Ta$_6$Mo$_5$Ga (space group Immm, No. 71) | r2SCAN | wavelength of the reflectance dip: 410 nm | reflectance at the local minimum of the reflection spectrum: 52 %
BaSrCa$_2$Pd (space group P4/mmm, No. 123) | r2SCAN | wavelength of the reflectance dip: 410 nm | reflectance at the local minimum of the reflection spectrum: 36 %
RbNbNiS$_3$ (space group P2$_1$/m, No. 11) | r2SCAN | wavelength of the reflectance dip: 480 nm | reflectance at the local minimum of the reflection spectrum: 26 %
ScTaIr₆ (space group P4/mmm) | r2SCAN | wavelength of the reflectance dip: 690 nm | reflectance at the local minimum of the reflection spectrum: 48 %
Ca$_4$RhPd (space group C2/c, No. 15) | r2SCAN | wavelength of the reflectance dip: 410 nm | reflectance at the local minimum of the reflection spectrum: 39 %
Rh$_4$Zn$_3$In (space group R$\bar{3}$m, No. 166) | r2SCAN | wavelength of the reflectance dip: 650 nm | reflectance at the local minimum of the reflection spectrum: 49 %
KBaHg$_4$ (space group Imm2, No. 44) | r2SCAN | wavelength of the reflectance dip: 520 nm | reflectance at the local minimum of the reflection spectrum: 44 %
Ag$_5$AsSe$_6$ (space group C2/m, No. 12) | r2SCAN | wavelength of the reflectance dip: 600 nm | reflectance at the local minimum of the reflection spectrum: 28 %
SrMg3In9 (space group C2/m) | r2SCAN | wavelength of the reflectance dip: 650 nm | reflectance at the local minimum of the reflection spectrum: 78 %
TiAu2Zn (space group Fm-3m) | r2SCAN | wavelength of the reflectance dip: 570 nm | reflectance at the local minimum of the reflection spectrum: 37 %
Sc2Rh4ZnIn (space group P4/mmm) | r2SCAN | wavelength of the reflectance dip: 530 nm | reflectance at the local minimum of the reflection spectrum: 41 %
Sr$_3$Ga$_3$Si (space group C2/m, No. 12) | r2SCAN | wavelength of the reflectance dip: 470 nm | reflectance at the local minimum of the reflection spectrum: 45 %
Sc4Pd2Cu3 (space group C2/m) | r2SCAN | wavelength of the reflectance dip: 480 nm | reflectance at the local minimum of the reflection spectrum: 37 %
Ti4C3Sb (space group P63/mmc) | r2SCAN | wavelength of the reflectance dip: 470 nm | reflectance at the local minimum of the reflection spectrum: 43 %
MgAuGa (space group P$\bar{6}$2m, No. 189) | r2SCAN | wavelength of the reflectance dip: 500 nm | reflectance at the local minimum of the reflection spectrum: 61 %
Fe$_4$Ni (space group Fmmm, No. 69) | r2SCAN | wavelength of the reflectance dip: 400 nm | reflectance at the local minimum of the reflection spectrum: 50 %